Ta₂MgBa₃O₉ (P3̄m1)
functional: HSE06
calculated Eg: 4.93 eV

CoZnLi₂F₆ (R3)
functional: HSE06
magnitude of the largest Co magnetic moment within atomic spheres: 2.64 μ_B

Au₂Pd (I4/mmm)
functional: r²SCAN
elastic tensor component C11: 185 GPa
elastic tensor component C12: 141 GPa
elastic tensor component C13: 161 GPa
elastic tensor component C33: 182 GPa
elastic tensor component C44: 57.4 GPa
elastic tensor component C66: 32.6 GPa

C₆H₄MoN₆O₈Zn₂ (I4̄2m)
functional: r2SCAN+rVV10 shifted to the HSE06 gap
ordinary index no at 589 nm (E ⊥ c): 1.68
refractive index at 589 nm for light polarized along c: 1.96

Ni₃Ge₄ (C2/m)
functional: PBEsol
formation energy per atom: -0.32 eV atom⁻¹

BaSnSb (P-6m2)
functional: r2SCAN+rVV10
volume: 36.0 Å³ per atom

Sn₂LaNaO₆ (P4/mmm)
functional: r2SCAN+rVV10
remark: doubtful
mh* (harmonic average over directions): 1.978 m_0

diamond cubic Si (Fd-3m), S on Si's site next to interstitial C
functional: HSE06
remark: S_Si–C_i(0) can rearrange into a lower defect; S_Si–C_i(0) has rearranged away from the named sites; S_Si–C_i can rearrange into a lower defect; shallow levels aren't counted
lowest stable charge state q_min: 0 e

Tb₂O₂S (P3̄m1)
functional: r2SCAN shifted to the HSE06 gap
long-wavelength refractive index: 2.17
high-frequency dielectric constant ε∞: 4.69
refractive index n (λ = 589 nm): 2.22
long-wavelength Δn: 0.002
double refraction for 589 nm light: 0.000
Abbe number: 30

B2 IrY
functional: r²SCAN
direction-averaged coefficient of linear thermal expansion (CLTE) at 300 K: 7.8 ×10⁻⁶ K⁻¹
linear thermal expansivity α averaged over the range 300–1000 K: 7.9 ×10⁻⁶ K⁻¹
direction-averaged linear thermal expansivity at 300 K from a full quasi-harmonic calculation: 8.1 ×10⁻⁶ K⁻¹
electronic part of the thermal expansion: -0.1 ×10⁻⁶ K⁻¹
Grüneisen parameter γ at 300 K: 1.59
thermal pressure coefficient γV at 300 K: 3.2 MPa/K

RuRhSr₂O₆ (R3̄)
functional: HSE06
calculated Eg: 1.33 eV

LaFeP (P4/nmm)
functional: r2SCAN+rVV10
main component Vzz of the EFG tensor at P: 0.63 ×10²¹ V/m²
quadrupole asymmetry parameter for phosphorus: 0.00